First-principles data

## AuCuSc2 [P4/mmm]
AM05 results
unit cell volume (Z = 1): 70.65 Å³

## CdBiSe [R-3m]
r2SCAN+rVV10 results
unit cell volume (hexagonal axes): 563.0 Å³
number of atoms in the cell: 18

## Ba3AlSb3 [Cmce]
r2SCAN+rVV10 results
unit cell volume (56 atoms): 2156 Å³

## Mo2Ta3 [R-3m]
EAM (force field) results
unit cell volume (hexagonal axes, Z = 3): 255.2 Å³

## SnCuOF7 [P-1]
r2SCAN+rVV10 results
unit cell volume (Z = 4): 503.6 Å³
volume per atom: 12.59 Å³

## Sr2CuO5C [I4/m]
r2SCAN+U results
unit cell volume: 915.1 Å³
number of formula units Z: 8

## lanthanum orthotantalate (LaTaO4) [Pmn21]
SevenNet-l3i5 (machine-learned potential) results
unit cell volume (12 atoms): 295.7 Å³

## InAgPt2 [P4/mmm]
PET-OMat-S (machine-learned potential) results
unit cell volume (4 atoms): 68.54 Å³

## TiSn3Te8 [R-3m]
rev-vdW-DF2 results
unit cell volume (hexagonal axes, Z = 3): 1119 Å³

## Al4Mo [I4/m]
r²SCAN results
unit cell volume (10 atoms): 150.8 Å³

## Cu3Ba2O5 [Cmmm]
HSE results
unit cell volume: 299.0 Å³
number of formula units Z: 2
volume per atom: 14.95 Å³

## AlTi2N MAX phase
MACE-MPA-0 (machine-learned potential) results
unit cell volume (8 atoms): 105.5 Å³